## TiNi4Zn2Ge (P4/mmm)
GGA-PBEsol results
unit cell volume: 95.75 Å³
number of formula units Z: 1

## K2MnF5 (P4/mmm)
GGA-PBEsol results
remark: not the ground state
unit cell volume (Z = 1): 136.0 Å³

## ZrIr2 (Fd-3m)
mBEEF results
unit cell volume (24 atoms): 389.5 Å³

## Ca9Mg4Sb9 (#55)
r²SCAN results
unit cell volume: 1310 Å³
number of formula units Z: 2
volume per atom: 29.77 Å³

## LiC (#71)
PET-MAD-S 1.6 (machine-learned potential) results
unit cell volume (8 atoms): 94.05 Å³

## SnNbO3 (Pm-3m)
GGA-PBEsol results
unit cell volume: 65.06 Å³
number of atoms in the cell: 5
volume per atom: 13.01 Å³

## Sn4SSe3 (#6)
rev-vdW-DF2 results
unit cell volume: 212.8 Å³
number of atoms in the cell: 8

## Ni6Cu5Zn (Immm)
r²SCAN results
unit cell volume: 264.0 Å³
number of formula units Z: 2

## SrCrP (#129)
r2SCAN+rVV10 results
unit cell volume: 146.1 Å³
number of formula units Z: 2
volume per atom: 24.35 Å³

## HgCdTe2 (Pmc21)
r2SCAN+rVV10 results
unit cell volume: 277.5 Å³
number of atoms in the cell: 8
volume per atom: 34.69 Å³

## cadmium metasilicate (#167)
RPBE results
unit cell volume (hexagonal axes): 293.3 Å³
number of formula units Z: 6

## Ta3W2N5 (#187)
SevenNet-0 (machine-learned potential) results
unit cell volume: 106.7 Å³
number of atoms in the cell: 10
volume per atom: 10.67 Å³

## TiW (Cmmm)
PET-MAD-S 1.6 (machine-learned potential) results
unit cell volume: 64.49 Å³
number of atoms in the cell: 4

## KLaTa2O6 (P4/mmm)
GGA-PBEsol results
unit cell volume: 129.3 Å³
number of formula units Z: 1

## Y2LuAlO (P4/mmm)
optB86b-vdW results
unit cell volume (Z = 1): 101.3 Å³
volume per atom: 20.26 Å³

## CrNbN2 (P4/mmm)
GGA-PBEsol results
unit cell volume (4 atoms): 38.64 Å³